Calculated properties

compound & symmetry & functional & result \\
\hline
Pb$_3$Fe$_2$Mn & Cmmm & LDA & unit cell volume 218.2 Å³; number of atoms in the cell 12 \\
Ag7PbP3S12 & P21/c & LDA & conventional cell volume 1833 Å³; number of formula units Z 4 \\
SnLa$_2$SrO$_6$ & R$\bar{3}$ & SevenNet-l3i5 (machine-learned potential) & unit cell volume (hexagonal axes) 487.1 Å³; number of atoms in the cell 30 \\
ZrInCuTe$_4$ & P4$_1$22 & r2SCAN+rVV10 & unit-cell volume 822.6 Å³; number of formula units Z 4; volume per atom 29.38 Å³ \\
AlScO$_3$ perovskite & - & SevenNet-0 (machine-learned potential) & volume of the unit cell 191.2 Å³; number of formula units Z 4 \\
Ga$_2$Te$_3$ & I4$_1$md & r²SCAN & unit cell volume (20 atoms) 714.8 Å³ \\
Fe$_5$B$_3$ & I4/mcm & r²SCAN & unit cell volume (32 atoms) 287.0 Å³ \\
Ga$_4$Al$_2$Se$_3$S$_3$ & Cm & r2SCAN+D3(BJ) & unit cell volume 554.6 Å³; number of atoms in the cell 24 \\